According to DFT-PBEsol, Sc6InN7 (R-3) has a volume of the unit cell (hexagonal axes) of 476.4 Å³, a number of formula units Z of 3 and a volume per atom of 11.34 Å³. At the DFT-r2SCAN level, monoclinic InAlO3 (No. 12) shows a volume of the unit cell (20 atoms) of 235.6 Å³. According to DFT-PBEsol, trigonal Rh4NiCu (No. 156) has a volume of the unit cell of 77.16 Å³, a number of atoms in the cell of 6 and a volume per atom of 12.86 Å³. At the HISS level, orthorhombic Fe2Zn2OS3 (No. 21) shows a volume of the unit cell of 283.2 Å³ and a number of formula units Z of 2. At the DFT-PBE level, LiScAsH (P-6m2) shows a volume of the unit cell (Z = 1) of 51.36 Å³ and a volume per atom of 12.84 Å³. According to DFT-r2SCAN, CuNO3 (R-3c) has a volume of the unit cell (hexagonal axes) of 297.4 Å³ and a number of atoms in the cell of 30. According to BEEF-vdW, orthorhombic Mo3Pt5 (No. 65) has a volume of the unit cell of 251.0 Å³ and a number of atoms in the cell of 16. At the DFT-HSE06 level, tetragonal Mg2SnSiP4 (No. 82) shows a volume of the unit cell of 365.1 Å³, a number of formula units Z of 2 and a volume per atom of 22.82 Å³. At the DFT-PBEsol level, monoclinic Hf4Zr2CN5 (No. 8) shows a volume of the unit cell (Z = 2) of 280.0 Å³. At the DFT-r2SCAN level, rhombohedral Mg4Zn3O7 (No. 166) shows a volume of the unit cell (hexagonal axes, Z = 3) of 397.8 Å³ and a volume per atom of 9.471 Å³. According to DFT-r2SCAN, monoclinic Na2ReF7 (No. 15) has a volume of the unit cell of 519.2 Å³ and a number of atoms in the cell of 40. At the DFT-r2SCAN level, monoclinic SrCaFeRuO6 (No. 4) shows a volume of the unit cell of 231.2 Å³, a number of atoms in the cell of 20 and a volume per atom of 11.56 Å³. According to rev-vdW-DF2, rhombohedral C (carbon) (No. 166) has a volume of the unit cell (hexagonal axes, 12 atoms) of 107.2 Å³. At the r2SCAN+rVV10 level, tetragonal CaGaAlSe4 (No. 125) shows a volume of the unit cell of 346.5 Å³ and a number of formula units Z of 2. According to DFT-r2SCAN, BaLaCoRuO6 (I-4) has a volume of the unit cell of 250.6 Å³ and a number of formula units Z of 2. At the SOGGA level, ZnCdN12 (P1) shows a volume of the unit cell (14 atoms) of 211.1 Å³ and a volume per atom of 15.08 Å³. At the MACE-MPA-0 (machine-learned potential) level, tetragonal Sr2TaNbN2O4 (No. 103) shows a volume of the unit cell (20 atoms) of 272.3 Å³. At the revPBE level, LuGa2AlO6 (R3) shows a volume of the unit cell (hexagonal axes) of 324.8 Å³ and a number of formula units Z of 3. At the PET-OMAD-S (machine-learned potential) level, MgZnS2 (P-4m2) shows a volume of the unit cell of 83.38 Å³ and a number of atoms in the cell of 4. At the DFT-r2SCAN level, SrCaMgPAs (Cmc21) shows a volume of the unit cell of 519.3 Å³ and a number of atoms in the cell of 20. At the PET-MAD-S 1.6 (machine-learned potential) level, monoclinic In2ScB2N5 (No. 8) shows a volume of the unit cell (Z = 2) of 212.7 Å³. According to DFT (LDA), monoclinic AsTe2 (No. 12) has a volume of the unit cell of 332.4 Å³ and a number of atoms in the cell of 12. At the DFT-r2SCAN level, orthorhombic K2Pd2Sn (No. 71) shows a volume of the unit cell (Z = 2) of 274.1 Å³. According to DFT-PBE, trigonal Mg2Hg2S3Se (No. 156) has a volume of the unit cell of 211.2 Å³ and a number of formula units Z of 1. According to DFT-r2SCAN, tetragonal MnFe2Co3 (No. 123) has a volume of the unit cell of 69.08 Å³, a number of atoms in the cell of 6 and a volume per atom of 11.51 Å³. At the r2SCAN+U level, rhombohedral Cu3Re2O10 (No. 166) shows a volume of the unit cell (hexagonal axes, Z = 3) of 707.4 Å³. At the DFT-PBEsol level, orthorhombic V5Mn6Ge (No. 65) shows a volume of the unit cell of 275.0 Å³, a number of atoms in the cell of 24 and a volume per atom of 11.46 Å³. According to MACE-MPA-0 (machine-learned potential), CdCr2Te4 (Fd-3m) has a volume of the unit cell of 1618 Å³ and a number of formula units Z of 8. According to DFT-r2SCAN, monoclinic HfZr2TiN4 (No. 12) has a volume of the unit cell of 181.5 Å³ and a number of formula units Z of 2. At the DFT-r2SCAN level, tetragonal HfZrWAu (No. 129) shows a volume of the unit cell (8 atoms) of 152.5 Å³. At the DFT-r2SCAN level, gamma-elemental iron shows a volume of the unit cell (4 atoms) of 48.48 Å³ and a volume per atom of 12.12 Å³. According to DFT-r2SCAN, trigonal ordered Ge0.4375Sn0.5625 (No. 156) has a volume of the unit cell (16 atoms) of 473.9 Å³.